{"formula": "Br6Li2Mn", "sg": "#162", "xc": "r2SCAN+U+rVV10", "effective hole mass parallel to the ab plane [m_0]": 4.2, "hole effective mass along the c axis [m_0]": 0.92}
{"formula": "Al2Ba5O13Y2Zr", "sg": "#194", "xc": "r2SCAN", "effective hole mass parallel to the ab plane [m_0]": 2.3, "hole effective mass along the c axis [m_0]": 11}
{"formula": "CeCl6RbSc", "sg": "#15", "xc": "r2SCAN+U", "effective hole mass parallel to b [m_0]": 3.6, "hole eff. mass (14° from a) [m_0]": 9.2, "hole effective mass at 14° from the c* axis [m_0]": 45}
{"formula": "C10H18Cl3EuN2O5", "sg": "#2", "xc": "r2SCAN+rVV10", "m*h (3° off [110]) [m_0]": 3.1, "m*h (23° off [1−10]) [m_0]": 9.7}
{"formula": "Na2CaHfH8", "sg": "I-4", "xc": "r2SCAN", "effective hole mass parallel to the ab plane [m_0]": 2.9, "hole effective mass along the c axis [m_0]": 6.3}
{"formula": "Y2CrO5", "sg": "Pnma", "xc": "r2SCAN+U", "effective hole mass parallel to b [m_0]": 0.42}
{"formula": "GaMgO4Rh", "sg": "#74", "xc": "r2SCAN", "hole effective mass along the c axis [m_0]": 1.7, "a-axis hole effective mass [m_0]": 2.1, "effective hole mass parallel to b [m_0]": 2.2}
{"formula": "C7H8ClNO3S", "sg": "#9", "xc": "r2SCAN+rVV10", "hole effective mass at 16° from the c* axis [m_0]": 4.3, "effective hole mass parallel to b [m_0]": 8.2, "hole eff. mass (16° from a) [m_0]": 19}
{"formula": "AsMgO6V", "sg": "#163", "xc": "r2SCAN", "effective hole mass parallel to the ab plane [m_0]": 5.3, "hole effective mass along the c axis [m_0]": 1.2}
{"formula": "SrTiF6·2H2O", "sg": "#14", "xc": "r2SCAN", "hole eff. mass (4° from a) [m_0]": 24, "effective hole mass parallel to b [m_0]": 49}
{"formula": "Cs3HgF6", "sg": "P21/c", "xc": "r2SCAN", "effective hole mass parallel to b [m_0]": 6.6, "a-axis hole effective mass [m_0]": 7.2}
{"formula": "IrSbSe", "sg": "P21/c", "xc": "r2SCAN", "m*h (15° off [101]) [m_0]": 0.25, "m*h (15° off [10−1]) [m_0]": 0.36, "effective hole mass parallel to b [m_0]": 0.74}
{"formula": "Cs2KSe4U", "sg": "#10", "xc": "r2SCAN+rVV10", "hole effective mass along the c axis [m_0]": 1.0, "effective hole mass parallel to b [m_0]": 1.1, "hole effective mass perpendicular to the bc plane [m_0]": 2.2}
{"formula": "NH4CuPO4·H2O", "sg": "P21/c", "xc": "r2SCAN+rVV10", "effective hole mass parallel to b [m_0]": 12}
{"formula": "K4HfSe4", "sg": "P42/nmc", "xc": "r2SCAN+rVV10", "effective hole mass parallel to the ab plane [m_0]": 2.6, "hole effective mass along the c axis [m_0]": 5.7}
{"formula": "RbCdPdF6", "sg": "Imma", "xc": "r2SCAN", "effective hole mass parallel to b [m_0]": 1.9, "hole effective mass along the c axis [m_0]": 6.1, "a-axis hole effective mass [m_0]": 13}
{"formula": "Ba2FN", "sg": "#141", "xc": "r2SCAN", "effective hole mass parallel to the ab plane [m_0]": 0.55, "hole effective mass along the c axis [m_0]": 3.7}
{"formula": "Li6O7Zr2", "sg": "#15", "xc": "r2SCAN", "effective hole mass parallel to b [m_0]": 1.2, "m*h (2° off [10−1]) [m_0]": 2.6, "m*h (4° off [101]) [m_0]": 8.9}
{"formula": "Bi10Ca2O17", "sg": "#8", "xc": "r2SCAN+rVV10", "a-axis hole effective mass [m_0]": 7.1, "effective hole mass parallel to b [m_0]": 12}
{"formula": "RbCrGeS3", "sg": "P21/m", "xc": "r2SCAN", "effective hole mass parallel to b [m_0]": 0.41, "hole effective mass at 19° from the c* axis [m_0]": 2.0, "hole eff. mass (19° from a) [m_0]": 16}
{"formula": "Br7SSb3", "sg": "#8", "xc": "r2SCAN+rVV10", "effective hole mass along a direction tilted 14° from the c axis [m_0]": 0.84, "effective hole mass parallel to b [m_0]": 2.6, "valence-band hole effective mass at an angle of 14° to the reciprocal axis a* [m_0]": 3.8}
{"formula": "CaSnSe2", "sg": "P4/nmm", "xc": "r2SCAN+rVV10", "effective hole mass parallel to the ab plane [m_0]": 0.070, "hole effective mass along the c axis [m_0]": 3.3}
{"formula": "C15H11FN2O3S", "sg": "#2", "xc": "r2SCAN+rVV10", "effective mass of holes at 2° to the b-axis [m_0]": 9.8}
{"formula": "PbC4NH5S2", "sg": "P-1", "xc": "r2SCAN", "valence-band hole effective mass at an angle of 28° to the reciprocal axis a* [m_0]": 0.49, "effective hole mass along a direction tilted 12° from the c axis [m_0]": 1.0, "mh* (4° from b*) [m_0]": 4.9}